Calculated properties

When Sr2Cu2Al3 (C2/m) is calculated with r²SCAN, the permittivity at 633 nm (ε1) is -3.5 and the permittivity at 633 nm (ε2) is 17. We ran r²SCAN on CaYbAgSi$_3$ (Fmmm, #69) and found that its permittivity at 633 nm (ε1) is 11 and its permittivity at 633 nm (ε2) is 12. We ran r²SCAN on Y2Rh (Pnma) and found that its permittivity at 633 nm (ε1) is 4.2 and its permittivity at 633 nm (ε2) is 14. When Ti3NiIr2InAl2 (Amm2) is calculated with r²SCAN, the permittivity at 633 nm (ε1) is 2.8 and the permittivity at 633 nm (ε2) is 27. We ran r²SCAN on V$_2$Pt (Fmmm, #69) and found that its permittivity at 633 nm (ε1) is 6.6 and its permittivity at 633 nm (ε2) is 36. We ran r²SCAN on BiIrS$_2$ (R$\bar{3}$m, #166) and found that its permittivity at 633 nm (ε1) is 7.3 and its permittivity at 633 nm (ε2) is 13. When Cu$_6$TiGeSe$_8$ (F$\bar{4}$3m, #216) is calculated with r²SCAN, the permittivity at 633 nm (ε1) is 7.5 and the permittivity at 633 nm (ε2) is 5.5. We ran r²SCAN on Ca2AuZn4Si3 (P-4m2) and found that its permittivity at 633 nm (ε1) is 5.2 and its permittivity at 633 nm (ε2) is 15. When intermetallic PrAu2In4 (Pnma, No. 62) is calculated with r²SCAN, the permittivity at 633 nm (ε1) is -2.0 and the permittivity at 633 nm (ε2) is 33. We ran r²SCAN on TaGe$_2$ (P4/nmm, #129) and found that its permittivity at 633 nm (ε1) is 12 and its permittivity at 633 nm (ε2) is 12. We ran r²SCAN on Mg$_3$IrPd$_2$Sn$_3$ (P$\bar{6}$2m, #189) and found that its permittivity at 633 nm (ε1) is -6.1 and its permittivity at 633 nm (ε2) is 17. When Ca$_2$Mg$_3$Ir$_2$Ga (Cm, #8) is calculated with r²SCAN, the permittivity at 633 nm (ε1) is -5.6 and the permittivity at 633 nm (ε2) is 17. We ran r²SCAN on Nb$_2$VCo$_3$ (P6$_3$/mmc, #194) and found that its permittivity at 633 nm (ε1) is 1.5 and its permittivity at 633 nm (ε2) is 34. When MgTi$_2$Pd$_8$ (C2/m, #12) is calculated with r²SCAN, the permittivity at 633 nm (ε1) is 0.77 and the permittivity at 633 nm (ε2) is 28. When Yb7Ni4InGe12 (P4/m) is calculated with r²SCAN, the permittivity at 633 nm (ε2) is 22. When LaZn$_2$Al$_2$ (I4/mmm, #139) is calculated with r²SCAN, the permittivity at 633 nm (ε1) is 1.7 and the permittivity at 633 nm (ε2) is 24. We ran r²SCAN on Zr$_4$AlAs (P4/mcc, #124) and found that its permittivity at 633 nm (ε1) is 1.6 and its permittivity at 633 nm (ε2) is 22. When VRu$_4$Ga$_3$ (I4/mmm, #139) is calculated with r²SCAN, the permittivity at 633 nm (ε1) is 15 and the permittivity at 633 nm (ε2) is 29. When Y$_3$Ag$_3$In$_8$ (Immm, #71) is calculated with r²SCAN, the permittivity at 633 nm (ε1) is -2.8 and the permittivity at 633 nm (ε2) is 28. When La$_2$MnCuN (P4/mmm, #123) is calculated with r²SCAN, the permittivity at 633 nm (ε1) is 0.52 and the permittivity at 633 nm (ε2) is 14. We ran r2SCAN+rVV10 on BiSc$_4$Te$_3$ (I4/mmm, #139) and found that its permittivity at 633 nm (ε1) is 4.0 and its permittivity at 633 nm (ε2) is 6.2. When TaNbCTe2 (P3m1) is calculated with r2SCAN+rVV10, the permittivity at 633 nm (ε1) is 8.3 and the permittivity at 633 nm (ε2) is 9.5. When Ba2RhPt3Sb4 (P-4m2) is calculated with r²SCAN, the permittivity at 633 nm (ε1) is -1.3 and the permittivity at 633 nm (ε2) is 11. We ran r²SCAN on Ca$_4$In$_2$Ga (R$\bar{3}$m, #166) and found that its permittivity at 633 nm (ε1) is -9.2 and its permittivity at 633 nm (ε2) is 14.